First-principles data

B2 MgLi (No. 221) by PET-OMAD-S (machine-learned potential) => unit cell volume 39.60 Å³, number of atoms in the cell 2
Ag6Cu (R-3) by r2SCAN => volume of the unit cell (hexagonal axes) 346.7 Å³, number of formula units Z 3
ilmenite-type LiTaO3 (R-3) by PET-OMat-S (machine-learned potential) => cell volume (hexagonal axes) 346.3 Å³, number of formula units Z 6
monoclinic Sc2O3 by PBEsol => unit cell volume (30 atoms) 329.0 Å³
Br2 Nb1 O1 (No. 12) by HSE06+D3 => unit-cell volume (Z = 4) 371.0 Å³
S1 Si1 Te1 (No. 24) by r²SCAN+rVV10 => cell volume V 333.2 Å³, number of formula units Z 4, volume per atom 27.77 Å³
Ga2 O5 Zn2 (No. 160) by MACE-MPA-0+D3(BJ) (machine-learned potential) => cell volume V (hexagonal axes, Z = 3) 302.6 Å³
Al1 Sb1 (No. 216) by PET-OMAD-S (machine-learned potential) => unit cell volume (8 atoms) 233.2 Å³
As2 Ba2 K4 O1 (No. 139) by r²SCAN+rVV10 => unit-cell volume 524.7 Å³, number of atoms in the cell 18, volume per atom 29.15 Å³
Mo4 Nb2 W3 (No. 164) by SevenNet-0 (machine-learned potential) => volume of the conventional unit cell (Z = 1) 148.3 Å³, volume per atom 16.48 Å³
HfC2 (P6/mmm) by r2SCAN => unit cell volume (Z = 1) 28.80 Å³
Al1 Ga1 N1 P1 (No. 160) by r2SCAN => unit-cell volume (hexagonal axes) 186.1 Å³, number of formula units Z 3
Fe2O3 (C2/m) by r2SCAN => unit cell volume 218.0 Å³, number of formula units Z 4
Br4 Cs2 F2 Pb1 (No. 12) by SevenNet-0+D3(BJ) (machine-learned potential) (remark: doubtful: it relaxed to a cell whose proportions differ from the given one's by over 8%) => cell volume V (Z = 2) 599.4 Å³
Pd1 Se4 Sn1 (No. 12) by SCAN+rVV10 => conventional cell volume 281.3 Å³, number of atoms in the cell 12
As2 In5 P2 Sb1 (No. 44) by PBE => conventional cell volume 590.7 Å³, number of formula units Z 2